Simulation summary

COTaV (P-6m2, #187) by PBEsol -> wavenumber of the lowest-lying optical phonon at the Brillouin zone centre (negative if imaginary) 56.74 cm^-1
Mg$_6$SSe$_2$Te$_3$ (Pm, #6), biaxial ε$_∥$ = -2.4%, (100) plane by PBEsol -> wavenumber of the lowest-lying optical phonon at the Brillouin zone centre (negative if imaginary) 32.11 cm^-1, ε$_∞$ (isotropic average) 5.260, direction-averaged n(0) 2.293